formula & symmetry & case & theory & remark & result \\
\hline
Cs4SnSiP4 & C2 & - & DD-r2SCANH with spin-orbit coupling & - & theoretical band gap 2.3 eV \\
Al & - & slab cut parallel to the (001) plane, ca. 10 Å thick, outermost aluminum exchanged for nickel & GGA-PBEsol & - & mean distance to the nearest neighbour 2.468 Å; height between the outermost atoms 6.697 Å; distance from a replaced site to the nearest atom of the rest of the film 2.375 Å \\
L12 PtCu$_3$ & - & uniaxial strain ∥ [001]: +2.4%, transverse dimensions constant & PET-OMat-S (machine-learned potential) & without LO-TO splitting & top optical phonon 214 cm⁻¹ \\
La4Fe3RuO12 & P-1 & - & r2SCAN+U & - & largest atomic moment 3.93 μB; magnetisation 0.19 T; lead of parallel spins over the best other order -107 meV per magnetic atom \\
cubic perovskite KNiF$_3$ & - & - & r2SCAN+U & - & lowest optical vibration at Γ in either order 139 cm⁻¹; spin-phonon shift at Γ 15 cm⁻¹ \\
AuCu$_3$ & P$\bar{6}$m2, no. 187 & neutral Au-on-Cu antisite defect (Au$_{\mathrm{Cu}}$) (next to 12 Cu), supercell of 36 atoms, under gold-rich conditions & PET-OMAD-S (machine-learned potential) & - & defect formation energy -0.3 eV \\
HfNbV$_4$ & F$\bar{4}$3m, no. 216 & - & GGA-PBE & - & density 8.35 g/cm³; energy above competing phases 19 meV/atom; cohesive energy 5.83 eV/atom; states at Fermi level 2.27 per eV per atom \\
Ni$_3$Sn$_2$Te$_2$ & R$\bar{3}$m, no. 166 & - & GGA-PBEsol & - & lowest optical phonon at the zone centre (negative if imaginary) -49.06 cm⁻¹ \\
HgSn$_2$ZnO$_4$ & P4/nmm, no. 129 & - & rVV10 & - & energy of formation -1.0 eV per atom \\
half-Heusler MgPtSn & - & wavelength: 633, thickness: 10 & GGA-PBE & - & yellowness b* 47; chroma C* 47; share of sunlight that a flat surface absorbs 28 %; transmittance of daylight through a film 10 nm thick 65 %; width of the hyperbolic range of photon energy 0.00 eV; contrast of the reflectance between polarisations at 633 nm 0 points \\
Cl$_5$Li$_4$Rb & I-4 & - & HSE06 & - & theoretical least direct gap 6.71 eV; density 2.00 g/cm³; energy above competing phases 42 meV/atom \\
Al$_3$Sb$_2$As & I$\bar{4}$m2, no. 119 & - & PET-MAD-S 1.6 (machine-learned potential) & without LO-TO splitting & top optical phonon 350 cm⁻¹ \\
LiRhBeGe & F$\bar{4}$3m, no. 216 & - & linear response in PBEsol & - & electron-phonon coupling λ 1.39 \\
Cr$_2$VO$_5$ & Cc, no. 9 & transition: Curie & PBE force theorem, Monte Carlo & - & Curie temperature by the force theorem 207 K \\
LuNiCd4 & Cmcm & - & r²SCAN & - & density 9.26 g/cm³; energy above competing phases 44 meV/atom; cohesive energy 2.38 eV/atom; states at Fermi level 0.46 per eV per atom \\
Na$_2$LiMg$_3$Sb$_3$ & P$\bar{6}$, no. 174 & - & GGA-PBEsol & - & volume 26 Å³ per atom \\